Pb$_{2}$Bi$_{2}$S$_{5}$ (No. 164), isolated sheet, 1 layer
functional: rev-vdW-DF2
surface electron affinity χ: 5.44 eV

K$_{3}$H$_{2}$Br$_{3}$ (No. 12)
functional: r²SCAN+rVV10
V$_{zz}$(H): 3.01 ×10²¹ V/m²
electric field gradient asymmetry η at the hydrogen nucleus: 0.05
magnitude of e²qQ/h at the H site: 0.208 MHz
highest-frequency H NQR line: 0.159 MHz

YAl (Cmcm)
functional: r²SCAN
mean combined spin moment of each Y atom and the polarization it induces: 0.28 Bohr magnetons

CsUOSe$_{2}$ (No. 11)
functional: HSE
computed E$_{g}$: 2.59 eV

Al$_{4}$GaP$_{4}$As (No. 44)
functional: r²SCAN
mean atomic volume: 20.9 A^3/atom

Ba$_{3}$SrTa$_{2}$O$_{9}$ (No. 164), (0001) facet, terminated by a half-occupied layer of Sr, with Ba beneath, from the bulk band edges
functional: r²SCAN
surface electron affinity χ: -1.20 eV

CsRbHg (No. 160)
functional: vdW-DF-cx
magnetic moment per atom: 0.00 μB per atom

AlB$_{3}$N$_{4}$ (No. 115), +1.2% biaxial strain in the (001) plane
functional: HSE
computed direct band gap: 4.786 eV

SrIrGa$_{6}$ (No. 123)
functional: r²SCAN
bare Drude plasma energy: 5.23 eV
lowest of the three principal unscreened plasma energies: 4.10 eV
lowest plasmon frequency: 14.09 eV
localized surface plasmon resonance quality factor −ε$_{1}$/ε$_{2}$ at 633 nm: 0.46
solar absorptivity of the opaque material: 36 %
visible light transmittance of a 10 nm film: 29 %

La$_{3}$Rh$_{4}$Si$_{2}$ (No. 12)
functional: r²SCAN
V$_{zz}$(Si): 2.65 ×10²¹ V/m²
electric field gradient asymmetry η at the silicon nucleus: 0.24

Rh2VSi (I4/mmm)
functional: r²SCAN
formation enthalpy: -0.68 eV/atom

AgRhSe$_{2}$ (No. 194)
functional: r²SCAN
electron DOS effective mass: 0.86 m0
effective DOS N$_{c}$ (T = 300 K): 2e+19 per cm³
energy separation to the next conduction band: 1.07 eV
hole effective mass m$_{p}$*: 1.8 m0
hole density-of-states effective mass: 5.3 m0
VB effective density of states at room temperature: 3.1e+20 per cm³

lanthanum(II) bromide (No. 160), +2.4% biaxial strain in the (0001) plane, other dimensions held
functional: r²SCAN+D3(BJ)
softest optical mode frequency at q = 0 (negative if unstable): 62.58 cm-1

Sr$_{6}$PdAu$_{5}$ (No. 65)
functional: r²SCAN
remark: metallic, and in good metals electrons carry most of the heat
Pugh's ductility index (B/G): 2.27
longitudinal wave speed c$_{L}$: 2.92 km s⁻¹
transverse wave speed c$_{T}$: 1.54 km s⁻¹
mean acoustic wave velocity: 1.72 km s⁻¹
Debye temperature: 170 K
κ$_{ph}$,min: 0.37 W/(m K)

VCoIrZn (No. 216)
functional: r²SCAN
absorption cross section per unit volume of a small sphere in water from 400 to 700 nm: 8.1 μm²/μm³
absorption cross section per unit volume of a small sphere in water from 700 to 1350 nm: 3.0 μm²/μm³

pyrite-type palladium dinitride
functional: r²SCAN
Pugh's ductility index (B/G): 1.64
longitudinal wave speed c$_{L}$: 4.18 km s⁻¹
transverse wave speed c$_{T}$: 2.42 km s⁻¹
mean acoustic wave velocity: 2.69 km s⁻¹
Debye temperature: 364 K
κ$_{ph}$,min: 1.0 W/(m K)

ZrTi2Ni2Pd2As4 (Pm)
functional: r²SCAN
nearest-neighbour bond length d(Ni–As): 2.32 angstrom
nearest-neighbour bond length d(Pd–As): 2.44 angstrom
nearest-neighbour bond length d(Ti–As): 2.55 angstrom
nearest-neighbour bond length d(Zr–As): 2.70 angstrom

TiRh$_{6}$Ir (No. 225)
functional: r²SCAN
V$_{zz}$(Ti): 0.00 ×10²¹ V/m²
V$_{zz}$(Rh): -1.81 ×10²¹ V/m²
electric field gradient asymmetry η at the rhodium nucleus: 0.72
V$_{zz}$(Ir): 0.00 ×10²¹ V/m²

LaFeSi (No. 62)
functional: r²SCAN
mean combined spin moment of each Fe atom and the polarization it induces: 2.27 Bohr magnetons

Li$_{2}$ThTe$_{3}$ (No. 12)
functional: r²SCAN+rVV10
distance to the convex hull: 12 meV atom⁻¹
cohesive energy: 4.14 eV/atom
mass density: 5.94 g/cc
formation energy with SOC: -1.286 eV/atom

stillwellite-type barium borophosphate
functional: r²SCAN
maximum longitudinal piezoelectric stress coefficient: 0.10 C m⁻²
highest longitudinal piezoelectric charge constant d: 1.4 pC/N
maximum piezoelectric strain constant in shear: 5.2 pC/N
magnitude of the hydrostatic piezoelectric strain constant: 0.0 pC/N
maximum longitudinal piezoelectric voltage coefficient g$_{33}$*: 19.5 mV m/N
max. coupling kt²: 0.1 %

β-yttrium(III) fluoride, vacancy on the F sublattice, site 8d at 0.17 0.56 0.88
functional: HSE
remark: further charges may be stable
ZPL (h⁺ capture at q = 0): 7.44 eV
Franck-Condon shift d$_{FC}$ for capture of a hole by a center of charge 0: 1.73 eV
average vibrational quantum for hole capture by a center of charge 0: 43 meV
Huang–Rhys factor S (lower bound, hole capture, q = 0): 40.8
classical energy barrier for hole capture by multiphonon emission at charge 0: 4.70 eV
peak emission energy E$_{em}$ for hole capture at charge 0 (if radiative): 5.71 eV

magnesium metagermanate (No. 99)
functional: r²SCAN+D3(BJ)
formation enthalpy: -2.13 eV/atom
experiment: MgGeO3 (phase not stated): formation enthalpy = -1208.3 kJ/mol (298 K)

MgMn$_{2}$V$_{2}$O$_{8}$ (No. 38), at 300 K
functional: r²SCAN+U
frequency below which phonons contribute 50% of κ$_{L}$: 64 cm-1
frequency below which phonons contribute 90% of κ$_{L}$: 208 cm-1

ZrPt2Zn3 (P6/mmm)
functional: r²SCAN
mean atomic volume: 16.0 A^3/atom

CsRbNaAs (No. 186)
functional: r²SCAN+rVV10
hole eff. mass (ab plane): 3.8 m0
m$_{h}$* (∥ c): 4.2 m0

3R-AgRhO$_{2}$, neutral vacancy on the O sublattice, O-rich
functional: r²SCAN
formation energy before geometry optimization: 3.38 eV
ΔM$_{tot}$: 0.0 Bohr magnetons

I4/mcm Ta2B(211) on P3221 SiO2(01-11)
functional: r²SCAN+rVV10
shortest distance across the interface: 1.97 angstrom

chalcopyrite MgSnSb$_{2}$, O-on-Sb substitution
functional: r²SCAN+rVV10 with HSE06 band edges
number of unpaired electrons (q = +1): 0.00
number of unpaired electrons (q = 0): 1
number of unpaired electrons (q = -1): 0.00

LiPtIn$_{2}$ (No. 225)
functional: r²SCAN+rVV10
bulk elastic modulus: 106 GPa

WIr2Zn (P4/mmm), (001) surface
functional: r²SCAN
H$_{2}$O adsorption energy (r2SCAN): -0.48 eV
NH$_{3}$ adsorption energy (r2SCAN): -0.92 eV
r²SCAN relative adsorption energy ΔΔE_ads(H$_{2}$O − NH$_{3}$): 0.439 eV

Sm$_{4}$O$_{4}$Se$_{3}$ (No. 38)
functional: r²SCAN
nearest-neighbour bond length d(Sm–O): 2.26 angstrom
d$_{NN}$(Se–Se): 2.47 angstrom